At the HLE17 level, the (100) facet of tetragonal BaZrN<sub>2</sub> (P4/nmm) (6.2 Å slab) shows a surface EA of 1.70 eV.